Compound, Space group, System, Theory, Result, measured
Cs2ZnSiTe4, Imm2, -, r2SCAN+rVV10, magnetic moment 0.00 μB per atom, -
BaPd intermetallic, Fm-3m, -, r²SCAN, magnetic moment 0.00 μB per atom, -
TlTe (thallium monotelluride), Pm-3m, -, r2SCAN+rVV10, crystallographic density D_x 9.05 g cm⁻³; energy relative to the most stable decomposition products 175 meV/atom; crystal binding energy relative to isolated atoms 2.53 eV per atom; N(E_F) 0.80 per eV per atom, "TlTe (tetragonal, I4/mcm): density = 8.42 g/cm³"
Hf2Nb5Pt intermetallic, P4/mmm, -, r²SCAN, magnetic moment 0.00 μB per atom, -
WIr2Cu intermetallic, P4/mmm, -, GGA-PBEsol, density of states N(E) averaged over approximately E_F ± 0.2 eV 0.781 states/eV per atom; average v_F 5.320 10⁵ m/s; isotropic shear modulus μ (Hill approximation) 140.4 GPa; isotropic Young's modulus in the Voigt–Reuss–Hill (VRH) scheme 362.9 GPa; second-order elastic constant C11 534.9 GPa; second-order elastic constant C12 134.6 GPa, -
Ba1 In2 O6 Po1, R3, -, HSE, formation energy from the elements -1.67 eV per atom, -
Ta3WRe4, Im-3m, -, GGA-PBE, formation energy from the elements -0.29 eV per atom, -
Cl1 Cu3 S3 Te1, R3m, -, r²SCAN, formation energy from the elements -0.31 eV per atom, -
rock-salt MnN, Fm-3m, "double counting: fixed, kelvin: 600", PBEsol+DMFT at 600 K with a fixed double counting, magnetic-ion contribution to the states at the poorer edge of the DMFT gap (0 if there is no gap or a wide band sets it) 0.0 %; site-averaged persistent magnetic moment μ_Mn in DMFT 3.4 μB, -
lutetium yttrium scandium chloride (LuY2ScCl6), Cm, -, r2SCAN+rVV10, low-frequency dielectric constant 9.6, -
cerium iron silicide (CeFe8Si4), I4/mmm, -, r²SCAN, atomic volume 13.0 A^3/atom, -
sodium lithium sulfide (NaLi5S3), Imm2, -, PET-OMat-S (machine-learned potential), isotropic shear modulus μ (Hill approximation) 18.14 GPa; isotropic Young's modulus in the Voigt–Reuss–Hill (VRH) scheme 46.61 GPa; highest phonon frequency at q = 0 for the cell used in the calculation 437.3 cm-1; mixing energy relative to Li2S and Na2S in the Fm-3m structure 35.01 meV/atom; ν (Hill average) 0.285; polycrystalline longitudinal elastic wave velocity v_l 5.999 km s⁻¹, -
Sc5ZnGa intermetallic, R3m, -, r²SCAN, magnetic moment 0.00 μB per atom, -
MgFe2O4, Fd-3m, -, r2SCAN+U, max. atomic moment 4.03 μB; magnetic polarization J 0.00 T; energy change from FM to the most stable non-FM ordering -2.3 meV per magnetic atom, "ordered moment = 3.89 μB (spinel, for Fe, Fe3+ on tetrahedral A site, 14 mol% Mg on A sites, neutron diffraction), saturation magnetisation = 0.138 T (magnesioferrite)"
Cl1 Dy1 S1, Pmmn, -, r2SCAN+rVV10, crystallographic density D_x 4.84 g cm⁻³; energy relative to the most stable decomposition products 21 meV/atom, -
magnesium chromium hafnium nitride (MgCr2HfN4), P2/m, -, r²SCAN, crystallographic density D_x 7.64 g cm⁻³; energy relative to the most stable decomposition products 7 meV/atom; crystal binding energy relative to isolated atoms 5.54 eV per atom, -
hafnium cobalt boride (HfCo3B2), P6/mmm, -, r²SCAN, G 176.3 GPa; tensile modulus 435 GPa, -
lutetium zirconium oxide (Lu2Zr3O9), P1, -, r²SCAN, optical dielectric constant 4.55; min. optical phonon freq. (Γ point) 58 cm-1; frequency of the highest optical mode at the Γ point (LO–TO splitting included) 765 cm-1; mean wavenumber of the polar vibrational modes 136 cm-1, -
Ra2Pt intermetallic, P-3m1, -, r²SCAN, crystallographic density D_x 7.23 g cm⁻³; energy relative to the most stable decomposition products -62 meV/atom; crystal binding energy relative to isolated atoms 3.51 eV per atom; N(E_F) 0.43 per eV per atom, -
Mo2P2O7, C2/m, -, r2SCAN+U, formation energy from the elements -2.08 eV per atom, -
alpha-cristobalite silicon dioxide, -, -, HSE, theoretical energy band gap 7.57 eV, "SiO2 (quartz, P3121): band gap = 9.0 eV (approximate)"
In2S3 (indium sulphide), -, "ultrathin sheet, bilayer, one layer rotated by 180°, S directly above S", HSEsol, theoretical E_g (direct) 1.745 eV, -
Ca2Nb2O7 (calcium pyroniobate), P2_1, -, r²SCAN, magnetic moment 0.00 μB per atom, -
Sn6C5, C2/m, -, PET-OMat-S (machine-learned potential), frequency of the lowest Γ-point optical mode (negative values denote imaginary frequencies) 74.32 cm-1, -
ordered In0.75Al0.25N, Cm, under biaxial strain of +1.5% in the (001) plane, r²SCAN, theoretical E_g (direct) 0.718 eV, -
CrB-type strontium monosilicide, -, -, r2SCAN with the coupling to phonons, Sommerfeld constant γ from r2SCAN 1.53 mJ/(mol K²), -
Cu2CoSiS4, I-42m, -, r²SCAN, crystallographic density D_x 4.04 g cm⁻³; energy relative to the most stable decomposition products -14 meV/atom; crystal binding energy relative to isolated atoms 4.19 eV per atom, "density = 3.96 g/cm³ (tetragonal, calculated from X-ray cell)"
Zn3Al intermetallic, Pm-3m, -, r²SCAN, energy relative to the most stable decomposition products 39 meV/atom; N(E_F) 0.28 per eV per atom, -
magnesium cobalt molybdenum oxide (Mg2CoMoO6), R3, -, r2SCAN+U, max. atomic moment 2.53 μB; magnetic polarization J 0.00 T; energy change from FM to the most stable non-FM ordering -1 meV per magnetic atom, -
Rh2Ag5AlSi2, P4/mmm, -, r²SCAN, crystallographic density D_x 8.90 g cm⁻³; energy relative to the most stable decomposition products 165 meV/atom; crystal binding energy relative to isolated atoms 4.05 eV per atom; N(E_F) 0.34 per eV per atom, -
platinum bismuth telluride (Pt2Bi3Te), P3m1, -, r2SCAN with spin-orbit coupling, r2SCAN mean spin splitting at E_F 101 meV, -
CsNbO3, C2/m, -, r²SCAN, crystallographic density D_x 5.11 g cm⁻³; energy relative to the most stable decomposition products 29 meV/atom; crystal binding energy relative to isolated atoms 5.83 eV per atom, -